Task: estimate the r²SCAN+SOC result for TiSb$_3$P (space group Pm, monoclinic) (+3% uniaxial deformation along [010], cell otherwise fixed).
Answer: near-Fermi-level density of states (DOS, window half-width ≈ 0.2 eV) 0.631 states/eV per atom

Q: What does DFT-LDA give for a film with its surfaces parallel to the (100) planes of HfCuSi$_2$ (about 7 Å thick, with silver in place of the outermost copper)?
A: The near-Fermi-level density of states (DOS, window half-width ≈ 0.2 eV) is 0.558 states/eV per atom.

Task: estimate the HSE06 hybrid DFT result for FeB (space group P$\bar{6}$m2, hexagonal) (uniaxially strained by +1.5% along [1$\bar{1}$00]).
Answer: near-Fermi-level density of states (DOS, window half-width ≈ 0.2 eV) 0.277 states/eV per atom, Fermi velocity averaged over the Fermi surface 5.638 10⁵ m/s, elastic strain energy 2.489 meV/atom and uniaxial stress σ (positive in tension) 6.747 GPa

Q: What does r2SCAN meta-GGA give for Ti$_4$GaSn (space group C2/m, monoclinic)?
A: The near-Fermi-level density of states (DOS, window half-width ≈ 0.2 eV) is 0.588 states/eV per atom, the ħω_p (directional average) is 3.389 eV and the ρ$_{0λ}$ averaged over transport directions is 17.36 10⁻¹⁶ Ω m².

Task: estimate the MS-PBEl result for RuFeNi4 (space group Pmmm, no. 47).
Answer: near-Fermi-level density of states (DOS, window half-width ≈ 0.2 eV) 0.897 states/eV per atom, spin polarization P close to the Fermi level -8.11 % and largest atomic spin magnetic moment 2.951 Bohr magnetons

Task: estimate the DFT-LDA result for NiAgCu$_6$ (space group P2/m, monoclinic) (at 7.5 gigapascals).
Answer: near-Fermi-level density of states (DOS, window half-width ≈ 0.2 eV) 0.349 states/eV per atom

Task: estimate the DFT (PBEsol) result for Sc$_4$SnSe$_3$ (space group Cmmm, orthorhombic).
Answer: near-Fermi-level density of states (DOS, window half-width ≈ 0.2 eV) 0.463 states/eV per atom, G$_{VRH}$ 45.26 GPa, Hill Young's modulus E$_H$ 114.6 GPa, ν$_{VRH}$ 0.266, aggregate compressional wave velocity V$_P$ 5.165 km/s and v$_t$ (polycrystal) 2.915 km/s

Task: estimate the DFT (PBEsol) result for W$_4$Rh (space group R$\bar{3}$m, rhombohedral).
Answer: near-Fermi-level density of states (DOS, window half-width ≈ 0.2 eV) 1.135 states/eV per atom, G$_{VRH}$ 109.1 GPa, Hill Young's modulus E$_H$ 292.5 GPa, C11 471.1 GPa, C12 265.4 GPa and C13 183.5 GPa

Task: estimate the r2SCAN meta-GGA result for Ta$_2$WTi (space group Fm$\bar{3}$m, cubic) (cell parameters taken from Ta$_2$WCu).
Answer: near-Fermi-level density of states (DOS, window half-width ≈ 0.2 eV) 1.317 states/eV per atom and Fermi velocity averaged over the Fermi surface 4.998 10⁵ m/s

Task: estimate the DFT (PBEsol) result for WMoP2Sb2 (space group Cm) (+2.4% biaxial strain in the (001) plane, other dimensions held).
Answer: near-Fermi-level density of states (DOS, window half-width ≈ 0.2 eV) 0.252 states/eV per atom, elastic strain energy 21.75 meV/atom and average in-plane stress (tensile positive) 7.909 GPa

Task: estimate the r2SCAN meta-GGA result for Rb$_2$NbCl$_3$F (space group Immm, orthorhombic).
Answer: near-Fermi-level density of states (DOS, window half-width ≈ 0.2 eV) 0.668 states/eV per atom

Q: What does LAK give for Hf2Mo (space group Cmcm) (+2% uniaxial strain along [010])?
A: The near-Fermi-level density of states (DOS, window half-width ≈ 0.2 eV) is 1.079 states/eV per atom.

Q: What does r²SCAN-L give for SrAl$_2$H$_2$ (space group P$\bar{3}$m1, trigonal) (cell parameters taken from SrGa$_2$H$_2$)?
A: The near-Fermi-level density of states (DOS, window half-width ≈ 0.2 eV) is 0.064 states/eV per atom.

Q: What does HSE06 hybrid DFT give for a sheet of HfZrTaS6?
A: The near-Fermi-level density of states (DOS, window half-width ≈ 0.2 eV) is 0.218 states/eV per atom.

Task: estimate the DFT-LDA result for LaY$_2$NC$_2$ (space group P$\bar{3}$m1, trigonal) (-2% isotropic strain within the (0001) plane).
Answer: near-Fermi-level density of states (DOS, window half-width ≈ 0.2 eV) 1.113 states/eV per atom, elastic strain energy 10.54 meV/atom and average in-plane stress (tensile positive) -5.162 GPa

Task: estimate the SOGGA11 result for Hf2TiBi (space group Cmcm).
Answer: near-Fermi-level density of states (DOS, window half-width ≈ 0.2 eV) 1.127 states/eV per atom

Q: What does HSE06 hybrid DFT give for Pd2CoIn (space group P4/mmm)?
A: The near-Fermi-level density of states (DOS, window half-width ≈ 0.2 eV) is 0.208 states/eV per atom, the spin polarization P close to the Fermi level is -19.26 %, the G$_{VRH}$ is 56.20 GPa, the Hill Young's modulus E$_H$ is 148.5 GPa, the C11 is 191.3 GPa and the C12 is 102.9 GPa.

Q: What does DFT-LDA give for CoSi$_2$ (space group C2/m, monoclinic)?
A: The near-Fermi-level density of states (DOS, window half-width ≈ 0.2 eV) is 0.416 states/eV per atom.

Task: estimate the mBEEF result for Ba$_2$AuCu (space group R3m, rhombohedral).
Answer: near-Fermi-level density of states (DOS, window half-width ≈ 0.2 eV) 0.649 states/eV per atom and Fermi velocity averaged over the Fermi surface 3.571 10⁵ m/s

Task: estimate the DFT (PBEsol) result for a (100) slab of Pt$_8$In (space group I4/mmm, tetragonal) (12.6 Å thick layer).
Answer: near-Fermi-level density of states (DOS, window half-width ≈ 0.2 eV) 1.230 states/eV per atom

Q: What does rVV10 give for PtSe$_2$ (space group R$\bar{3}$m, rhombohedral) (at 0.5 gigapascals)?
A: The near-Fermi-level density of states (DOS, window half-width ≈ 0.2 eV) is 0.096 states/eV per atom.

Q: What does r2SCAN meta-GGA give for Fe$_2$Rh$_4$InGa (space group P4/mmm, tetragonal)?
A: The near-Fermi-level density of states (DOS, window half-width ≈ 0.2 eV) is 0.377 states/eV per atom, the spin polarization P close to the Fermi level is -39.33 % and the largest atomic spin magnetic moment is 3.322 Bohr magnetons.

Q: What does HSE06 hybrid DFT give for a (110) slab of ZrTaC (space group C2/m, monoclinic) (9.1 Å thick layer)?
A: The near-Fermi-level density of states (DOS, window half-width ≈ 0.2 eV) is 0.482 states/eV per atom.

Task: estimate the LAK result for Zn6Sn (space group R-3m).
Answer: near-Fermi-level density of states (DOS, window half-width ≈ 0.2 eV) 0.269 states/eV per atom